When Pb2WO5 [C2/m] is calculated with SevenNet-0 (machine-learned potential), the unit-cell volume (Z = 4) is 606.4 Å³.

When NaLaBe2H8 [P-3, no. 147] is calculated with r2SCAN, the cell volume V (Z = 1) is 132.2 Å³ and the volume per atom is 11.02 Å³.

When Hf3BN2 [Immm, no. 71] is calculated with r2SCAN, the unit cell volume (Z = 2) is 148.1 Å³.

When ordered W0.25Mo0.75S1.5Se0.5 [Pm, no. 6] is calculated with PBE+D3(BJ), the unit cell volume is 215.4 Å³ and the number of atoms in the cell is 12.

When LiMgLa2Au4Zn4 [C2/m, no. 12] is calculated with r2SCAN, the unit cell volume is 483.3 Å³ and the number of atoms in the cell is 24.

We ran PBEsol on Sr4PbSnS6 [C2/m] and found that its volume of the conventional unit cell is 627.9 Å³ and its number of atoms in the cell is 24.

We ran HSE06 on RuOs2Pd4 [C2/m, no. 12] and found that its conventional cell volume is 199.8 Å³, its number of atoms in the cell is 14 and its volume per atom is 14.27 Å³.

We ran PET-OMat-S (machine-learned potential) on Pb5Si3 [P-43m, no. 215] and found that its cell volume V (Z = 1) is 271.4 Å³.

We ran HSE12 on YSc2InN [P4/mmm] and found that its unit-cell volume is 95.56 Å³, its number of formula units Z is 1 and its volume per atom is 19.11 Å³.

When Zr2PTe2 [R-3m, no. 166] is calculated with r2SCAN+rVV10, the unit-cell volume (hexagonal axes) is 377.4 Å³, the number of formula units Z is 3 and the volume per atom is 25.16 Å³.

We ran r2SCAN+U on Cu2CoF6 [Cc] and found that its cell volume V is 424.1 Å³ and its number of atoms in the cell is 36.

When Co7Ni [R-3m, no. 166] is calculated with r2SCAN, the volume of the conventional unit cell (hexagonal axes) is 512.6 Å³ and the number of atoms in the cell is 48.

We ran r2SCAN on InGaTe2 [Cm] and found that its cell volume V (24 atoms) is 835.4 Å³.

We ran rVV10 on Ge2NiF6 [P-3, no. 147] (remark: doubtful: the cell may not be fully relaxed) and found that its unit cell volume is 126.5 Å³ and its number of atoms in the cell is 9.

We ran r2SCAN on KGaS2 [C2/c, no. 15] and found that its cell volume is 433.9 Å³ and its number of formula units Z is 4.

We ran PET-OMat-S (machine-learned potential) on CuNbAl2 [P4/mmm, no. 123] and found that its cell volume (Z = 1) is 60.27 Å³.

When C14 TaFe2 is calculated with r2SCAN, the conventional cell volume is 162.0 Å³ and the number of formula units Z is 4.

We ran r2SCAN+rVV10 on Rb3PS4 [Pnma, no. 62] and found that its unit-cell volume (Z = 4) is 930.2 Å³.

We ran rVV10 on InBr2I [C2/m] and found that its unit cell volume is 286.9 Å³ and its number of formula units Z is 2.

We ran r2SCAN+rVV10 on C17H11AuClN5Pt [Cmc21] and found that its cell volume is 1655 Å³, its number of formula units Z is 4 and its volume per atom is 11.49 Å³.

We ran vdW-DF2 on Rb2Cs2OBr2 [I4/mmm] and found that its cell volume (14 atoms) is 606.9 Å³.

We ran r2SCAN+U+rVV10 on FeIrCl6 [P-31m, no. 162] and found that its cell volume (Z = 1) is 188.7 Å³ and its volume per atom is 23.59 Å³.

We ran LDA on PbGe2Si5 [P3m1, no. 156] and found that its unit cell volume (Z = 1) is 174.6 Å³.

When Au2CdHfSe2Te2 [Fmm2, no. 42] is calculated with BEEF-vdW, the volume of the unit cell is 1011 Å³ and the number of formula units Z is 4.